Simulation summary

trigonal BiSrRbCl6 (P-31c) / r²SCAN shifted to the HSE06 gap + spin-orbit coupling / photon energy at which the direct absorption coefficient reaches 1 μm⁻¹: 4.07 eV / calculated absorption onset energy minus bandgap: 0.01 eV / photon energy at which the direct absorption coefficient reaches 10 μm⁻¹: 4.07 eV / α at 589 nm (direct transitions only): 0.00 per μm / maximum theoretical PV efficiency for a 0.5-micrometer-thick absorber (direct absorption only): 0.0 %
cubic ZnBa (Pm-3m) / r²SCAN (remark: without LO-TO splitting) / highest optical phonon frequency at Γ: 99 cm^-1
Ca2PdAuAl4 (Amm2) / r²SCAN / elastic stiffness C11: 116 GPa / elastic stiffness C12: 67.9 GPa / elastic stiffness C13: 20.2 GPa / elastic stiffness C22: 156 GPa / elastic stiffness C23: 46.4 GPa / elastic stiffness C33: 80.7 GPa
orthorhombic ZnCu2O2 (Pna21) / r²SCAN / mass per unit volume: 6.19 g/cm³ / energy relative to competing phases: 84 meV per atom / cohesive energy (E_coh): 3.87 eV/atom
orthorhombic RuScY2 (Pnma) / r²SCAN / bare Drude plasma energy: 1.76 eV / energy of the lowest-lying plasmon: 12.18 eV / absorptance averaged over the solar spectrum in the opaque limit: 44 % / visible transmittance T_vis at a film thickness of 10 nm: 23 % / width of the energy range where the principal components of Re ε differ in sign: 0.00 eV / mean interband ε″ (800–2500 nm): 39
trigonal HfGa2Br6 (P-31m) / r²SCAN+rVV10 / in-plane (ab) electron effective mass: 5.6 m₀ / effective electron mass in the c direction: 4.1 m₀
trigonal NbHg2F6 (P-31m) / r²SCAN+rVV10 / Hg 5d PDOS at EF (states/eV/Hg atom): 0.009 / Nb 4d PDOS at EF (states/eV/Nb atom): 0.008 / F 2p PDOS at EF (states/eV/F atom): 0.006
orthorhombic CoLu2BaO5 (Pnma) / r²SCAN+U shifted to the HSE06 gap / photon energy at which the direct absorption coefficient reaches 1 μm⁻¹: 4.05 eV / calculated absorption onset energy minus bandgap: 0.12 eV / photon energy at which the direct absorption coefficient reaches 10 μm⁻¹: 5.22 eV / α at 589 nm (direct transitions only): 0.00 per μm / maximum theoretical PV efficiency for a 0.5-micrometer-thick absorber (direct absorption only): 0.0 %